Q: What does r2SCAN+rVV10 with HSE06 band edges give for hexagonal LaGa$_2$ (10$\bar{1}$1)/tetragonal ScPO$_4$ (100) (remark: this method failed a lab check: a barrier's change between two metals on one substrate)?
A: The Φ$_{Bn}$ is 1.94 eV and the Φ$_{Bp}$ is 4.77 eV.